Na2RhF5 in Cmcm | r²SCAN | E above hull: 59 meV atom⁻¹ | atomization energy per atom: 3.89 eV/atom | D_calc: 3.35 g cm⁻³
ZrSnO4 in C2/c | r²SCAN | formation energy: -2.74 eV/atom